Q: What does r²SCAN+U give for H1 O10 V4 [Aem2]?
A: The density is 3.38 g cm⁻³.

Q: What does GGA-PBEsol give for B3 C1 Hf3 [Cmcm]?
A: The density is 12.10 g cm⁻³, the E_hull (compound itself excluded from the hull) is 42 meV/atom and the density of states at the Fermi energy is 0.26 per eV per atom.

Task: estimate the r²SCAN result for glassy Co-B (23 at.% B, balance Co) (remark: a learned potential made the glass).
Answer: density 8.304 g cm⁻³, mean number of nearest neighbours 12.095, mean bond distance 2.383 angstrom and formation energy 0.021 eV per atom

Task: estimate the r²SCAN+U result for Mg1 Ni3 O7 [R-3].
Answer: density 4.61 g cm⁻³ and E_hull (compound itself excluded from the hull) 127 meV/atom